Calculations on niobium palladium sulfide (Nb2PdS5) (No. 12) with r²SCAN yield an elastic tensor component C46 of -1.0 GPa.
With r²SCAN, we obtain for intermetallic Mg4NiSn (No. 71) an elastic tensor component C11 of 97.9 GPa, an elastic tensor component C12 of 32.1 GPa, an elastic tensor component C13 of 18.2 GPa, an elastic tensor component C22 of 70.0 GPa, an elastic tensor component C23 of 36.7 GPa and an elastic tensor component C33 of 109 GPa.
Calculations on intermetallic Ru5Ir (No. 189) with r²SCAN yield an elastic tensor component C11 of 624 GPa, an elastic tensor component C12 of 204 GPa, an elastic tensor component C13 of 194 GPa, an elastic tensor component C33 of 701 GPa and an elastic tensor component C44 of 189 GPa.
Calculations on yttrium platinum germanide (Y3PtGe3) (No. 12) with r²SCAN yield an elastic tensor component C11 of 187 GPa, an elastic tensor component C12 of 61.4 GPa, an elastic tensor component C13 of 41.0 GPa, an elastic tensor component C22 of 179 GPa, an elastic tensor component C23 of 70.5 GPa and an elastic tensor component C33 of 168 GPa.
Calculations on Ti6Sn5 (Immm) with r²SCAN yield an elastic tensor component C11 of 207 GPa, an elastic tensor component C12 of 62.3 GPa, an elastic tensor component C13 of 64.9 GPa, an elastic tensor component C22 of 188 GPa, an elastic tensor component C23 of 79.3 GPa and an elastic tensor component C33 of 163 GPa.
With r²SCAN, we obtain for β-Cu2P2O7 an elastic tensor component C44 of 88.4 GPa, an elastic tensor component C55 of 73.0 GPa, an elastic tensor component C66 of 25.3 GPa, an elastic tensor component C15 of 22.1 GPa, an elastic tensor component C25 of 41.8 GPa and an elastic tensor component C35 of 72.0 GPa.
With r²SCAN, we obtain for Chevrel phase HoMo6Se8 an elastic tensor component C15 of 2.9 GPa.
Calculations on HgBi2 (C2/c) with r2SCAN+rVV10 yield an elastic tensor component C11 of 62.1 GPa, an elastic tensor component C12 of 15.2 GPa, an elastic tensor component C13 of 35.3 GPa, an elastic tensor component C22 of 96.1 GPa, an elastic tensor component C23 of 29.3 GPa and an elastic tensor component C33 of 58.0 GPa.
Calculations on Y3Te2Se2 (C2/m) with r2SCAN+rVV10 yield an elastic tensor component C44 of 21.9 GPa, an elastic tensor component C55 of 38.6 GPa, an elastic tensor component C66 of 35.5 GPa, an elastic tensor component C15 of -6.8 GPa, an elastic tensor component C25 of -9.6 GPa and an elastic tensor component C35 of 21.8 GPa.
With r²SCAN, we obtain for zirconium nitride (Zr6N5) (No. 12) an elastic tensor component C44 of 128 GPa, an elastic tensor component C55 of 145 GPa, an elastic tensor component C66 of 121 GPa, an elastic tensor component C15 of -16.3 GPa, an elastic tensor component C25 of 16.5 GPa and an elastic tensor component C35 of 3.1 GPa.
With r²SCAN, we obtain for ordered Hf0.5Ti0.5MnIrAl (No. 115) an elastic tensor component C11 of 284 GPa, an elastic tensor component C12 of 57.8 GPa, an elastic tensor component C13 of 148 GPa, an elastic tensor component C33 of 198 GPa, an elastic tensor component C44 of 118 GPa and an elastic tensor component C66 of 37.1 GPa.
Calculations on silver tin fluoride (Ag2SnF8) (No. 12) with r²SCAN yield an elastic tensor component C46 of 4.8 GPa.
With r2SCAN+rVV10, we obtain for tantalum vanadium telluride (TaV2Te6) (No. 12) an elastic tensor component C44 of 25.1 GPa, an elastic tensor component C55 of 14.4 GPa, an elastic tensor component C66 of 29.8 GPa, an elastic tensor component C15 of 2.4 GPa, an elastic tensor component C25 of 4.1 GPa and an elastic tensor component C35 of 9.1 GPa.
Calculations on DyAl3(BO3)4 (R32) with r²SCAN yield an elastic tensor component C11 of 420 GPa, an elastic tensor component C12 of 214 GPa, an elastic tensor component C13 of 100 GPa, an elastic tensor component C33 of 278 GPa, an elastic tensor component C44 of 75.7 GPa and an elastic tensor component C14 of 26.0 GPa.
Calculations on copper aluminum telluride (CuAlTe2) (No. 122) with r2SCAN+rVV10 and r2SCAN yield an elastic tensor component C11 of 82.2 GPa, an elastic tensor component C12 of 46.7 GPa, an elastic tensor component C13 of 47.9 GPa, an elastic tensor component C33 of 82.1 GPa, an elastic tensor component C44 of 36.7 GPa and an elastic tensor component C66 of 36.2 GPa.
With r2SCAN+rVV10, we obtain for DySI (No. 59) an elastic tensor component C44 of 9.2 GPa, an elastic tensor component C55 of 12.9 GPa and an elastic tensor component C66 of 22.2 GPa.
Calculations on lanthanum tin oxide (La3SnO) (No. 221) with r2SCAN+rVV10 yield an elastic tensor component C11 of 138 GPa, an elastic tensor component C12 of 47.3 GPa and an elastic tensor component C44 of 34.7 GPa.
With r²SCAN, we obtain for intermetallic Sc8PtGa2 (No. 12) an elastic tensor component C44 of 60.0 GPa, an elastic tensor component C55 of 23.6 GPa, an elastic tensor component C66 of 47.7 GPa, an elastic tensor component C15 of 4.0 GPa, an elastic tensor component C25 of -0.1 GPa and an elastic tensor component C35 of -8.1 GPa.
With r²SCAN, we obtain for PdCu2Au6 (C2/m) an elastic tensor component C46 of 6.0 GPa.
Calculations on pyroxmangite (MnSiO3) with r2SCAN+U yield an elastic tensor component C44 of 55.4 GPa, an elastic tensor component C55 of 43.6 GPa, an elastic tensor component C66 of 41.8 GPa, an elastic tensor component C14 of 8.4 GPa, an elastic tensor component C15 of 10.3 GPa and an elastic tensor component C16 of 10.9 GPa.
With r²SCAN, we obtain for Ni9Ge2Si (No. 123) an elastic tensor component C11 of 325 GPa, an elastic tensor component C12 of 172 GPa, an elastic tensor component C13 of 172 GPa, an elastic tensor component C33 of 323 GPa, an elastic tensor component C44 of 128 GPa and an elastic tensor component C66 of 129 GPa.
With r²SCAN, we obtain for intermetallic Y2RuAuAl4 (No. 38) an elastic tensor component C44 of 38.9 GPa, an elastic tensor component C55 of 53.6 GPa and an elastic tensor component C66 of 88.2 GPa.
Calculations on ZnSnAsP (No. 9) with r²SCAN yield an elastic tensor component C46 of 0.0 GPa.
Calculations on Pt5GeSb (P4/mmm) with r²SCAN yield an elastic tensor component C11 of 228 GPa, an elastic tensor component C12 of 199 GPa, an elastic tensor component C13 of 168 GPa, an elastic tensor component C33 of 248 GPa, an elastic tensor component C44 of 13.3 GPa and an elastic tensor component C66 of 104 GPa.